DFT results

compound; space group; method; result
CaLa3Au4; I4/mmm; r2SCAN; "ΔE_hull 45 meV/atom; cohesive energy per atom 4.29 eV/atom; electronic density of states at the Fermi level N(E_F) 0.71 per eV per atom; bare Sommerfeld coefficient 13.36 mJ/(mol K²); crystallographic density D_x 9.90 g/cc; formation enthalpy with spin-orbit coupling -0.862 eV/atom"
TiTaGeC; P-6m2; r2SCAN; "ΔE_hull 10 meV/atom; cohesive energy per atom 6.75 eV/atom; electronic density of states at the Fermi level N(E_F) 0.54 per eV per atom; bare Sommerfeld coefficient 5.08 mJ/(mol K²); crystallographic density D_x 9.52 g/cc; formation enthalpy with spin-orbit coupling -0.719 eV/atom"
NbNiZn; P6_3/mmc; r2SCAN; "ΔE_hull 23 meV/atom; cohesive energy per atom 4.41 eV/atom; electronic density of states at the Fermi level N(E_F) 0.32 per eV per atom; bare Sommerfeld coefficient 2.31 mJ/(mol K²); crystallographic density D_x 8.77 g/cc"
ordered Hf0.5Zr0.5CuSn2; P4mm; r2SCAN; "ΔE_hull 10 meV/atom; cohesive energy per atom 4.38 eV/atom; electronic density of states at the Fermi level N(E_F) 0.48 per eV per atom; bare Sommerfeld coefficient 4.52 mJ/(mol K²); crystallographic density D_x 9.09 g/cc; formation enthalpy with spin-orbit coupling -0.264 eV/atom"
MnPt6Sb; P4/mmm; r2SCAN; "ΔE_hull 35 meV/atom; cohesive energy per atom 5.34 eV/atom; electronic density of states at the Fermi level N(E_F) 0.48 per eV per atom; bare Sommerfeld coefficient 9.04 mJ/(mol K²); crystallographic density D_x 17.71 g/cc; formation enthalpy with spin-orbit coupling -0.330 eV/atom"
ScRuAl; Imma; r2SCAN; "ΔE_hull 42 meV/atom; cohesive energy per atom 5.29 eV/atom; electronic density of states at the Fermi level N(E_F) 0.50 per eV per atom; bare Sommerfeld coefficient 3.54 mJ/(mol K²); crystallographic density D_x 5.76 g/cc"
Sr3Cu2Ga7; R-3m; r2SCAN; "ΔE_hull 109 meV/atom; cohesive energy per atom 3.13 eV/atom; electronic density of states at the Fermi level N(E_F) 0.37 per eV per atom; bare Sommerfeld coefficient 10.6 mJ/(mol K²); crystallographic density D_x 6.04 g/cc"
Fe2MnSi; P4/mmm; r2SCAN; "ΔE_hull 41 meV/atom; cohesive energy per atom 4.53 eV/atom; electronic density of states at the Fermi level N(E_F) 0.30 per eV per atom; bare Sommerfeld coefficient 2.84 mJ/(mol K²); crystallographic density D_x 6.94 g/cc"